First-principles data

crystal  symmetry  theory  result
Sr2PI  R-3m  r2SCAN+rVV10  formation energy -1.68 eV per atom
trigonal NiAs2O6  P-31m  PET-OMat  rise of pressure for each kelvin at fixed volume and 300 K by a learned potential 3.74 MPa/K
trigonal CaBeAsH  P3m1  diffusion Monte Carlo on cohesion (with LDA's fixed nodes)  cohesive energy by diffusion Monte Carlo 3.44 eV per atom
monoclinic GaSb(PO4)2  C2  r²SCAN  electronic permittivity by r2SCAN 2.75